First-principles data

Cu<sub>2</sub>SiSe<sub>3</sub> (P2<sub>1</sub>/c)
functional: DFT (PBEsol)
lattice parameter a: 6.338 Å
cell parameter along the b axis: 6.421 Å
lattice constant c: 13.38 Å
calculated density: 5.404 g/cm3
mean nearest-neighbor separation: 2.329 Å
angle β between the conventional lattice vectors a and c: 117.7 deg
lab value: Cu2SiSe3 (β, monoclinic, Cc): density = 5.15 g/cm³

V2WO8 (P1)
functional: DFT (PBEsol)
ΔE<sub>f</sub>: -2.3 eV/atom

FePO<sub>4</sub>-II, 300 K
functional: r2SCAN+U
median mean free path Λ of thermal energy carriers: 32 nm
median group velocity of heat-carrying phonons: 4.0 km/s
median lifetime of heat-carrying phonons: 7.2 ps

KSr<sub>3</sub>IrO<sub>6</sub> (R-3c)
functional: DFT (r2SCAN)
VB1–VB2 splitting in the spin channel of the VBM: 0.51 eV

CsHgMoCl6 (P312)
functional: r2SCAN+U+rVV10
VB1–VB2 splitting in the spin channel of the VBM: 0.02 eV

orthorhombic cadmium sulfate (Cmcm, orthorhombic), p-type conduction
functional: r2SCAN+SOC
peak thermoelectric power factor per relaxation time at 300 K: 11 ×10¹⁰ W/(m K² s)
peak thermoelectric power factor per relaxation time at 600 K: 28 ×10¹⁰ W/(m K² s)
peak thermoelectric power factor per relaxation time at 900 K: 38 ×10¹⁰ W/(m K² s)

Li<sub>2</sub>Sc<sub>2</sub>TiRu<sub>3</sub>O<sub>12</sub> (P1)
functional: DFT (r2SCAN)
calculated density: 5.277 g/cm3
mean nearest-neighbor separation: 1.962 Å
lattice parameter a: 5.092 Å
cell parameter along the b axis: 5.338 Å
lattice constant c: 7.489 Å
mean interatomic distance between titanium and its 6 nearest neighbouring atoms: 1.976 Å

Ba<sub>2</sub>Si (P-62m)
functional: DFT (r2SCAN)
spectral reflectance R(λ) at 450 nm: 47 %
spectral reflectance R(λ) at 550 nm: 46 %
spectral reflectance R(λ) at 633 nm: 49 %
spectral reflectance R(λ) at 650 nm: 50 %

Co<sub>4</sub>Ni<sub>3</sub>Pd (P4/mmm)
functional: DFT (r2SCAN)
net magnetization: 1.3 Bohr magnetons per atom

cubic perovskite BaBiO<sub>3</sub>
functional: DFT (r2SCAN)
⟨ε<sub>2</sub>^inter⟩ (800–2500 nm): 0.00

La<sub>2</sub>AuGa<sub>3</sub> (Pmm2)
functional: DFT (r2SCAN)
per-atom electron population of the occupied Ga(4s) states: 1.1
occupied Ga 4s band centre relative to E<sub>F</sub>: -6.47 eV
per-atom electron population of the occupied Ga(4p) states: 2.3
occupied Ga 4p band centre relative to E<sub>F</sub>: -2.14 eV

Zn<sub>2</sub>FeAl<sub>3</sub>O<sub>8</sub> (R-3m)
functional: r2SCAN+U shifted to the HSE06 gap
static index of refraction (electronic only): 1.86
high-frequency dielectric constant ε<sub>∞</sub>: 3.45
refractive index n (λ = 589 nm): 1.89
zero-frequency electronic birefringence Δn(0): 0.066
refractive-index anisotropy at 589 nm: 0.075
Abbe number (ν<sub>d</sub>): 33